Computed values

With r²SCAN+rVV10, we obtain for triclinic C10H17N3PbS2 (P-1) a nearest-neighbour N–H distance of 1.01 angstrom, a nearest-neighbour H–C distance of 1.08 angstrom, a shortest C–C bond length of 1.39 angstrom, a nearest-neighbour C–S distance of 1.76 angstrom and a nearest-neighbour N–Pb distance of 2.53 angstrom.
With DFT (r2SCAN), we obtain for orthorhombic La5ScAg6 (Immm) a nearest-neighbour Sc–Ag distance of 2.96 angstrom and a nearest-neighbour La–Ag distance of 3.15 angstrom.
With r²SCAN+rVV10, we obtain for orthorhombic BaYAuSe3 (Cmcm) a nearest-neighbour Au–Se distance of 2.58 angstrom, a nearest-neighbour Y–Se distance of 2.89 angstrom and a nearest-neighbour Ba–Se distance of 3.23 angstrom.
With DFT (r2SCAN), we obtain for orthorhombic Pd5PtIn2 (Pbam) a nearest-neighbour Pd–In distance of 2.82 angstrom and a nearest-neighbour Pd–Pt distance of 2.82 angstrom.
Calculations on orthorhombic MgRu6Ga5 (Immm) with DFT (r2SCAN) yield a nearest-neighbour Ru–Ga distance of 2.56 angstrom and a nearest-neighbour Mg–Ru distance of 2.67 angstrom.
Calculations on orthorhombic Ag3BiTe4 (Pmn21) with r²SCAN+rVV10 yield a nearest-neighbour Ag–Te distance of 2.73 angstrom and a nearest-neighbour Bi–Te distance of 2.92 angstrom.
Calculations on tetragonal Pt6ZnSb (P4/mmm) with DFT (r2SCAN) yield a shortest Pt–Pt bond length of 2.75 angstrom, a nearest-neighbour Pt–Zn distance of 2.75 angstrom and a nearest-neighbour Pt–Sb distance of 2.80 angstrom.
Calculations on tetragonal Ti2AlSn (I-4m2) with DFT (r2SCAN) yield a nearest-neighbour Ti–Al distance of 2.80 angstrom and a nearest-neighbour Ti–Sn distance of 2.80 angstrom.
Calculations on rhombohedral Li2ScGaBr6 (R3) with r²SCAN+rVV10 yield a nearest-neighbour Sc–Br distance of 2.65 angstrom, a nearest-neighbour Li–Br distance of 2.67 angstrom and a nearest-neighbour Ga–Br distance of 2.94 angstrom.
With r²SCAN+rVV10, we obtain for monoclinic Sr3CaIr (C2/c) a nearest-neighbour Ca–Ir distance of 2.80 angstrom and a nearest-neighbour Sr–Ir distance of 2.86 angstrom.
Calculations on triclinic PbYb2AlF9 (P-1) with DFT (r2SCAN) yield a nearest-neighbour Al–F distance of 1.76 angstrom, a nearest-neighbour Yb–F distance of 2.17 angstrom and a nearest-neighbour Pb–F distance of 2.56 angstrom.
With DFT (r2SCAN), we obtain for Ca2TmTaO6 (P21/c) a nearest-neighbour Ta–O distance of 1.99 angstrom, a nearest-neighbour Tm–O distance of 2.19 angstrom and a nearest-neighbour Ca–O distance of 2.32 angstrom.